- Ba2SrSc2O6 [I4/mmm]: r²SCAN shifted to the HSE06 gap lowest photon energy with direct absorption coefficient α_dir ≥ 1 μm⁻¹ 4.96 eV, computed absorption onset relative to the band gap 0.93 eV, lowest photon energy with direct absorption coefficient α_dir ≥ 10 μm⁻¹ 5.74 eV, α_dir(589 nm) 0.00 per μm, theoretical maximum power conversion efficiency of a 0.5 μm thick solar cell from direct absorption 0.0 %
- kesterite-type CZTSe, Sb substituting for Sn (Sb_Sn): HSE06 ZPL for capture of a valence-band hole (initial charge state 0) 0.57 eV, relaxation energy for hole capture in charge state 0 0.22 eV, average vibrational quantum for hole capture by a center of charge 0 20 meV, lower limit of the Huang-Rhys parameter for hole capture at q = 0 11.1, classical NMP hole-capture barrier (initial charge state 0) 0.13 eV, Eem (radiative h⁺ capture, initial charge 0) 0.35 eV
- In4N3As [P3m1], -2.4% uniaxial strain along [0001]: r2SCAN (remark: doubtful: the k-mesh, or the interpolation on it, may be too coarse) shortest center-to-vertex distance in the In coordination polyhedron 2.143 Å, longest In–neighbour distance in the first coordination sphere 2.220 Å
- Sc4C5 [Pbam]: r2SCAN ρλ product along the least favorable axis 24.4 ×10⁻¹⁶ Ω m²